DFT results

With PBEsol+DMFT, we obtain for tetragonal Ba2CoPtN (space group P4/mmm) (at 6 GPa) an electronic heat capacity coefficient γ of 88.35 mJ/(mol K²).

With PBEsol+DMFT, we obtain for rhombohedral La2Co (space group R-3m) an electronic heat capacity coefficient γ of 7.848 mJ/(mol K²).

With r2SCAN, we obtain for La6Ni6P17 (space group I-43m) an electron phonon coupling lambda of 0.21, a three lowest branches share of lambda of 9 %, a superconducting temperature of 0.00 K, a superconducting temperature anisotropic of 0.00 K, a Sommerfeld coefficient with phonon enhancement of 18 mJ/(K² mol of formula units) and a states of both spins at Fermi level of 0.22 per eV per atom. Experiment gives La6Ni6P17 (I-43m) a Sommerfeld coefficient of 45 mJ/(mol K²) (polycrystal, adiabatic calorimetry).

With PBEsol+DMFT, we obtain for orthorhombic VS (space group Pnma) (-2.4% biaxial strain in the (010) plane, other dimensions held) an electronic heat capacity coefficient γ of 6.214 mJ/(mol K²).